Simulation summary

amorphous Zn80Al20 oxide / r2SCAN+rVV10 (remark: a learned potential made the glass; this method failed its lab check; its conductivities tend to be low) / κAF(300 K): 0.741 W/(m K) / heat diffusivity at 300 K: 0.279 mm²/s